DFT results

crystal	space group	functional	result
Ac2HgPuO8	P2/m	r²SCAN shifted to the HSE06 gap	refractive index n_c at 589 nm 2.45; n_b(589 nm) 2.55; refractive index at 589 nm normal to the bc plane 2.90
Mo2GdFrO8	P2/c	r²SCAN+U shifted to the HSE06 gap	refractive index (589 nm, 9° from c) 1.99; n_b(589 nm) 2.02; refractive index at 589 nm nearly normal to the bc plane 2.02
KIn3Cr2O8(OH)6	R-3m	r²SCAN shifted to the HSE06 gap	ordinary refractive index at 589 nm 1.91; refractive index n_c at 589 nm 1.95
Mo3KCsO10	P-1	r²SCAN shifted to the HSE06 gap	refractive index at 589 nm for light polarized at 35° to a 1.96; refractive index (589 nm, 48° from c) 2.00; refractive index for 589 nm light polarised at an angle of 55° to the b-axis 2.05
CoGaAlO4	P4122	r²SCAN+U shifted to the HSE06 gap	ordinary refractive index at 589 nm 1.89; refractive index n_c at 589 nm 1.91
ordered Bi2Te0.5S2.5	C2/m	r²SCAN shifted to the HSE06 gap + SOC	refractive index n_c at 589 nm 3.09; n_b(589 nm) 3.34; refractive index at 589 nm normal to the bc plane 3.95
LiNbO3-type TiNiO3	-	r²SCAN+U shifted to the HSE06 gap	ordinary refractive index at 589 nm 2.39; refractive index n_c at 589 nm 2.26
C6H22N4O16P4Zn4	P-1	r²SCAN+rVV10 shifted to the HSE06 gap	refractive index for 589 nm light polarised at an angle of 30° to the b-axis 1.63; refractive index at 589 nm for light polarized at 40° to a 1.64; refractive index (589 nm, 45° from c) 1.65
Na4Ni5P6O22	P21/c	r²SCAN+U shifted to the HSE06 gap	n_b(589 nm) 1.66; refractive index n_c at 589 nm 1.66; refractive index at 589 nm normal to the bc plane 1.68
Ni3Cs2Se4	Fmmm	r²SCAN+rVV10 shifted to the HSE06 gap	n (E ∥ a, λ = 589 nm) 2.90; n_b(589 nm) 2.90; refractive index n_c at 589 nm 2.77
Al5AgSe8	P-42m	r²SCAN+rVV10 shifted to the HSE06 gap	ordinary refractive index at 589 nm 2.51; refractive index n_c at 589 nm 2.55
Rb3Ge2Br7	P21/c	r²SCAN+rVV10 shifted to the HSE06 gap	refractive index at 589 nm for light polarized at 7° to a 1.99; RI at 589 nm (close to the ab-plane normal) 2.03; n_b(589 nm) 2.08
Tb2GeNbN5	Cmc21	r²SCAN shifted to the HSE06 gap	n (E ∥ a, λ = 589 nm) 3.37; n_b(589 nm) 3.13; refractive index n_c at 589 nm 3.13
Cs2CePm2Se6	C2/m	r²SCAN+rVV10 shifted to the HSE06 gap	n(589 nm, E ⊥ ab) 2.29; n (E ∥ a, λ = 589 nm) 2.70; n_b(589 nm) 2.71
Ni2IBr3	P-3m1	r²SCAN+U+rVV10 shifted to the HSE06 gap	ordinary refractive index at 589 nm 2.30; refractive index n_c at 589 nm 2.22
double perovskite PtMgLa2O6	-	r²SCAN shifted to the HSE06 gap	refractive index (589 nm, 58° from c) 2.22; n_b(589 nm) 2.23; refractive index at 589 nm for light polarized at 23° to a 2.24